zincblende zinc sulfide (No. 216) / PBE+D3(BJ) / volume of the unit cell: 155.4 Å³ / number of atoms in the cell: 8 / volume per atom: 19.43 Å³
TlHF2 (No. 166) / r²SCAN / volume of the unit cell (hexagonal axes, 12 atoms): 231.1 Å³
BaTiNb2O8 (P-3m1) / r2SCAN+rVV10 / volume of the unit cell: 200.8 Å³ / number of formula units Z: 1 / volume per atom: 16.74 Å³
hafnium niobium nitride (Hf2NbN3) (No. 164) / PBE / volume of the unit cell: 68.17 Å³ / number of formula units Z: 1
TaV2Mo3 intermetallic (No. 65) / r²SCAN / volume of the unit cell (12 atoms): 181.5 Å³
C3H10NO3P (No. 4) / r2SCAN+rVV10 / volume of the unit cell (Z = 4): 588.2 Å³ / volume per atom: 8.170 Å³
gold silver chloride (AuAgCl6) (No. 148) / N12 / volume of the unit cell (hexagonal axes): 601.8 Å³ / number of atoms in the cell: 24
titanium gold carbide (Ti3AuC) (No. 63) / r²SCAN / volume of the unit cell (Z = 4): 291.4 Å³ / volume per atom: 14.57 Å³
VFe (Pm-3m) / LDA / volume of the unit cell: 22.29 Å³ / number of formula units Z: 1 / volume per atom: 11.15 Å³
Cu2O (cuprous oxide) (No. 224) / r²SCAN / volume of the unit cell (6 atoms): 77.26 Å³
La4O3S3 (No. 10) / PET-MAD-S 1.6 (machine-learned potential) / volume of the unit cell (Z = 1): 219.0 Å³
Sn2Ge5Te7 (C2/m) / PET-OMAD-S (machine-learned potential) / volume of the unit cell (Z = 2): 758.0 Å³
Ti2Cu3 intermetallic (No. 63) / EAM (force field) (remark: doubtful: it relaxed to a cell whose proportions differ from the given one's by over 8%) / volume of the unit cell: 284.4 Å³ / number of atoms in the cell: 20 / volume per atom: 14.22 Å³
CuAu-ordered InGaSb2 (P-4m2) / PBEsol / volume of the unit cell: 126.2 Å³ / number of formula units Z: 1
TiPd7 intermetallic (No. 139) / PBEsol / volume of the unit cell: 232.2 Å³ / number of atoms in the cell: 16
hafnium titanium copper telluride (Hf3Ti3CuTe2) (No. 189) / r²SCAN / volume of the unit cell (Z = 1): 174.6 Å³